## ZnAl in R-3m
r2SCAN meta-GGA results
imaginary part of the interband dielectric function averaged over 800–2500 nm: 57.1
mean absorption cross section per unit volume of a small sphere in water at wavelengths from 700 to 1350 nm: 1.3 μm² per μm³
mean absorption cross section per unit volume of a small sphere in water at wavelengths from 400 to 700 nm: 3.6 μm² per μm³